First-principles data

| compound | space group | method | result |
|---|---|---|---|
| IrTeI | F-43m | r²SCAN+D3 | volume of the conventional unit cell (48 atoms) 1410 Å³; volume per atom 29.38 Å³ |
| KAlS2 | C2/c | HSEsol | volume of the conventional unit cell (Z = 16) 1541 Å³ |
| chalcopyrite AgFeSe2 | I-42d | HSEsol | volume of the conventional unit cell (Z = 4) 377.6 Å³ |
| NaCuO2 | Cmcm | r²SCAN+U | volume of the conventional unit cell (Z = 4) 205.9 Å³ |
| CrSn2 | I4/mmm | PET-OMat-S (machine-learned potential) | volume of the conventional unit cell 114.7 Å³; number of formula units Z 2 |
| In | Im-3m | SevenNet-0 (machine-learned potential) | volume of the conventional unit cell (2 atoms) 55.68 Å³ |
| PtNi3GeSi3 | Pm | PBE | volume of the conventional unit cell 107.3 Å³; number of formula units Z 1 |
| YSc2N3 | C2/m | r²SCAN | volume of the conventional unit cell (Z = 4) 299.8 Å³; volume per atom 12.49 Å³ |
| Sc2Th2O7 | Fd-3m | r²SCAN | volume of the conventional unit cell 1193 Å³; number of atoms in the cell 88 |
| LaMnN3 | C2/m | r²SCAN | volume of the conventional unit cell 283.8 Å³; number of atoms in the cell 20 |
| Be2Au | Fd-3m | SCAN | volume of the conventional unit cell 259.1 Å³; number of formula units Z 8; volume per atom 10.80 Å³ |
| Ag2S (silver sulphide) | Pn-3m | PBEsol | volume of the conventional unit cell 151.0 Å³; number of atoms in the cell 6; volume per atom 25.16 Å³ |
| Rb2ScSbTe4 | P2/m | r²SCAN | volume of the conventional unit cell 289.0 Å³; number of atoms in the cell 8 |
| AgTiO(AsO4) | Pna2_1 | r²SCAN | volume of the conventional unit cell (Z = 8) 879.4 Å³ |
| NaCu7In8S16 | I-4 | r²SCANh | volume of the conventional unit cell 1391 Å³; number of formula units Z 2 |
| TaWGe | P4/nmm | r²SCAN | volume of the conventional unit cell (Z = 2) 98.15 Å³ |